## Co2 P2 Ti1 V1 (space group P-4m2, #115)
PBEsol results
unit cell volume (6 atoms): 76.56 Å³

## CoNiSi2 (space group Pmn21)
r2SCAN results
unit cell volume: 93.39 Å³
number of formula units Z: 2

## K4 Lu9 Na5 O18 (space group P-3m1, #164)
r2SCAN results
unit cell volume: 506.5 Å³
number of formula units Z: 1

## Co3 Si1 Ta2 (space group Cmcm, #63)
r2SCAN results
unit cell volume (24 atoms): 300.7 Å³

## Au4 Li3 (space group Immm, #71)
HSE06 results
unit cell volume: 219.2 Å³
number of atoms in the cell: 14
volume per atom: 15.66 Å³

## Ca3 O8 V2 (space group C2/m, #12)
r2SCAN results
unit cell volume (Z = 2): 336.2 Å³
volume per atom: 12.93 Å³

## C6H10N4O4 (space group P-1, #2)
r2SCAN+rVV10 results
unit cell volume (48 atoms): 409.0 Å³
volume per atom: 8.520 Å³

## rock-salt ZrN (space group Fm-3m)
PBEsol results
unit cell volume (8 atoms): 94.28 Å³

## Al4 Gd1 O12 Y3 (space group Pm, #6)
SevenNet-0 (machine-learned potential) results
unit cell volume (Z = 1): 210.6 Å³
volume per atom: 10.53 Å³

## Ga2 Ni1 Rh1 Y1 (space group P4/nmm, #129)
r2SCAN results
unit cell volume: 167.4 Å³
number of atoms in the cell: 10

## Ga2 Pt1 Sc8 (space group C2/m, #12)
r2SCAN results
unit cell volume: 474.8 Å³
number of atoms in the cell: 22

## In3 La2 Zn5 (space group P-4m2, #115)
SOGGA results
unit cell volume: 211.9 Å³
number of formula units Z: 1

## KLuSe2 (space group P-3m1)
CAM-B3LYP results
unit cell volume: 115.3 Å³
number of formula units Z: 1
volume per atom: 28.81 Å³

## La1 N1 Pt1 Si1 (space group P4/nmm, #129)
HISS results
unit cell volume (8 atoms): 130.9 Å³

## B6 O12 Te1 (space group R-3, #148)
r2SCAN results
unit cell volume (hexagonal axes, Z = 3): 686.9 Å³

## Ba1 Si6 (space group Cmcm, #63)
PBE+D3 results
unit cell volume (28 atoms): 549.8 Å³

## F2 S1 Sn1 (space group P4/mmm, #123)
r2SCAN results
remark: doubtful
unit cell volume: 82.39 Å³
number of formula units Z: 1
volume per atom: 20.60 Å³

## zircon-type DyVO4
SevenNet-l3i5 (machine-learned potential) results
unit cell volume (Z = 4): 330.4 Å³

## Bi1 La4 Se3 (space group Pmmm, #47)
r2SCAN+rVV10 results
unit cell volume (8 atoms): 241.8 Å³
volume per atom: 30.23 Å³

## La6 Ru1 Sb2 (space group P-62m, #189)
r2SCAN+rVV10 results
unit cell volume: 277.2 Å³
number of atoms in the cell: 9

## Mo4 Se3 (space group R-3m, #166)
PBE+D3(BJ) results
unit cell volume (hexagonal axes): 352.5 Å³
number of formula units Z: 3

## Al5 Zn1 (space group Cmmm, #65)
SevenNet-0 (machine-learned potential) results
unit cell volume: 195.9 Å³
number of atoms in the cell: 12

## Cs1 I6 Rb1 Sn1 (space group F-43m, #216)
LDA results
unit cell volume (Z = 4): 1452 Å³

## Hf1 O9 Pb3 Ti2 (space group P4mm, #99)
SevenNet-0 (machine-learned potential) results
unit cell volume: 209.3 Å³
number of formula units Z: 1